Calculated properties

Calculations on Pt₆AlIn in No. 123 (P4/mmm chemical order, 33% hetero-pairs) with HSE06 yield a density of states N(E) averaged over approximately EF ± 0.4 eV of 0.508 states/eV per atom.
Calculations on a neutral H interstitial in Ca3Ag2Zn in Cmmm (24-atom cell) with SG4 yield a density of states N(E) averaged over approximately EF ± 0.4 eV of 0.655 states/eV per atom.
Calculations on Pt substituting for Ni (PtNi) (site 3 of 3) in Co₃Ni₅ in No. 65 (substitution level 1/20) with PBEsol yield a density of states N(E) averaged over approximately EF ± 0.4 eV of 1.235 states/eV per atom, a spin polarisation near the Fermi level of -68.72 %, a net spin magnetization integrated over the cell of 33.04 μB and a max. atomic spin moment ms of 1.732 μB.
Calculations on Pd₈AuGe₂ in No. 12 (+3% equibiaxial strain in (001)) with SOGGA yield a density of states N(E) averaged over approximately EF ± 0.4 eV of 0.514 states/eV per atom.
With PBEsol, we obtain for Bi₃RuAl₂O₉ in No. 164 a density of states N(E) averaged over approximately EF ± 0.4 eV of 0.299 states/eV per atom, a spin polarisation near the Fermi level of -48.69 % and a max. atomic spin moment ms of 0.638 μB.
Calculations on Hf₂V₃Fe in No. 166 with optB88-vdW yield a density of states N(E) averaged over approximately EF ± 0.4 eV of 1.020 states/eV per atom.
Calculations on Hf₃Nb₃Sn₂ in No. 148 (2/2 SL) with HSEsol yield a density of states N(E) averaged over approximately EF ± 0.4 eV of 0.703 states/eV per atom.
With LAK, we obtain for alpha-Sn in Fd-3m a density of states N(E) averaged over approximately EF ± 0.4 eV of 0.073 states/eV per atom.
With HSE06, we obtain for Sn substituting for Mg (SnMg) (site 1 of 3) in Ca₆Mg₅Al in No. 12 (substitution level 1/10) a density of states N(E) averaged over approximately EF ± 0.4 eV of 0.548 states/eV per atom.
Calculations on La6InAgZn4 in I4/mmm (-2.4% uniaxial strain along [001]) with PBEsol yield a density of states N(E) averaged over approximately EF ± 0.4 eV of 0.953 states/eV per atom, a strain-induced change in total energy of 1.430 meV/atom and a tension-positive uniaxial stress of -0.726 GPa.
Calculations on Mg₉Si₅ in No. 176 with HSE12 yield a density of states N(E) averaged over approximately EF ± 0.4 eV of 0.028 states/eV per atom.
Calculations on HfW₃N₂ in No. 99 with PBEsol yield a density of states N(E) averaged over approximately EF ± 0.4 eV of 0.319 states/eV per atom, an isotropic shear modulus μ (Hill approximation) of 161.8 GPa, a Hill Young's modulus EH of 416.1 GPa, an elastic modulus C11 of 512.0 GPa, an elastic modulus C12 of 268.0 GPa and an elastic modulus C13 of 198.2 GPa.
With r2SCAN+rVV10+SOC, we obtain for InPbTe in No. 12 a density of states N(E) averaged over approximately EF ± 0.4 eV of 0.183 states/eV per atom.
Calculations on As substituting for Ge (AsGe) in W₂GeSi₃ in No. 11 (substitution level 1/4) with PBEsol yield a density of states N(E) averaged over approximately EF ± 0.4 eV of 0.192 states/eV per atom.
Calculations on La₄Pd₃Rh in No. 2 (P1 chemical order, 25% hetero-pairs) with PBEsol yield a density of states N(E) averaged over approximately EF ± 0.4 eV of 0.690 states/eV per atom and an E − E(Cm ordering) of -4.485 meV/atom.
Calculations on La₃YAu₄Ge₄ in No. 12 with PBEsol yield a density of states N(E) averaged over approximately EF ± 0.4 eV of 0.481 states/eV per atom.